Calculated properties

rhombohedral CdZnIn<sub>4</sub>O<sub>8</sub> [R3m] was studied in r2SCAN-L, where its m<sub>e</sub>* equals 0.18 mₑ.
Na2Ga2TeSe3 [C2] was studied in GGA-PBEsol, where its m<sub>e</sub>* equals 0.20 mₑ.
trigonal RaAs<sub>2</sub>O<sub>6</sub> [P-31m] was studied in GGA-PBEsol, where its m<sub>e</sub>* equals 0.40 mₑ.
Within HSE, monoclinic C<sub>13</sub>H<sub>11</sub>Br<sub>2</sub>N<sub>2</sub>Sb [Cm] (+2% biaxial strain parallel to (001)) (remark: doubtful) is found to have a m<sub>e</sub>* of 3.30 mₑ.
rhombohedral NaRu(PO<sub>4</sub>)<sub>2</sub> [R-3] was studied in r²SCAN, where its m<sub>e</sub>* equals 3.70 mₑ.
Within r2SCAN+U, Sr2Fe2O5 [Fmmm] is found to have a m<sub>e</sub>* of 2.20 mₑ.
rhombohedral Ba<sub>2</sub>AgP [R-3m] was studied in r2SCAN+rVV10, where its m<sub>e</sub>* equals 0.37 mₑ.
monoclinic MgSn<sub>5</sub>Se<sub>6</sub> [C2/m] was studied in r²SCAN, where its m<sub>e</sub>* equals 0.19 mₑ.
Within r2SCAN+rVV10, triclinic C<sub>19</sub>H<sub>13</sub>N<sub>3</sub> [P-1] is found to have a m<sub>e</sub>* of 22.00 mₑ.
Within rev-vdW-DF2, trigonal Al<sub>4</sub>Se<sub>3</sub>S [P3m1] is found to have a m<sub>e</sub>* of 0.69 mₑ.
strontium dicarbide-II was studied in r²SCAN, where its m<sub>e</sub>* equals 0.51 mₑ.
Within TM, orthorhombic sulphur dioxide (SO<sub>2</sub>) [Aea2] is found to have a m<sub>e</sub>* of 3.06 mₑ.
Li3ClI2 [Imm2] was studied in mTASK, where its m<sub>e</sub>* equals 0.51 mₑ.
Within r²SCAN, hexagonal SrMgNI [P6<sub>3</sub>mc] is found to have a m<sub>e</sub>* of 0.23 mₑ.
cubic Ba<sub>2</sub>LaNbO<sub>6</sub> [Pn-3] was studied in r²SCAN, where its m<sub>e</sub>* equals 1.00 mₑ.
rhombohedral Ca<sub>2</sub>NiPdO<sub>6</sub> [R-3] (R-3 chemical order, 100% hetero-pairs) was studied in r2SCAN-L, where its m<sub>e</sub>* equals 4.60 mₑ.
Within r²SCAN, monoclinic scandium niobate (ScNbO<sub>4</sub>) [C2/c] is found to have a m<sub>e</sub>* of 1.90 mₑ.
trigonal TlDyCdCl<sub>6</sub> [P-31c] was studied in r2SCAN+rVV10, where its m<sub>e</sub>* equals 0.77 mₑ.
orthorhombic silver thioarsenate (Ag<sub>3</sub>AsS<sub>4</sub>) [Pmn2<sub>1</sub>] was studied in GGA-PBEsol (remark: doubtful: the gap is so narrow that the bands may be inverted), where its m<sub>e</sub>* equals 0.08 mₑ.
Within GGA-PBEsol, Y3Ag4InO8 [R-3m] is found to have a m<sub>e</sub>* of 0.55 mₑ.
rhombohedral BiCdO<sub>3</sub> [R3] was studied in r²SCAN, where its m<sub>e</sub>* equals 2.10 mₑ.
monoclinic NaCa<sub>2</sub>AtO<sub>6</sub> [P2<sub>1</sub>/c] was studied in r²SCAN, where its m<sub>e</sub>* equals 0.98 mₑ.
SrZrSi2O7 [C2] was studied in r²SCAN, where its m<sub>e</sub>* equals 3.90 mₑ.
Within r2SCAN+rVV10, triclinic C<sub>16</sub>H<sub>13</sub>ClINO [P-1] is found to have a m<sub>e</sub>* of 5.40 mₑ.